Calculated properties

compound	symmetry	method	cell volume per atom [Å³/atom]
monoclinic ordered HfSi0.5Ge1.5	C2	PET-OMAD-S (machine-learned potential)	16.9
monoclinic K3Cu2PuCl9	C2/m	r2SCAN+U+rVV10	25.8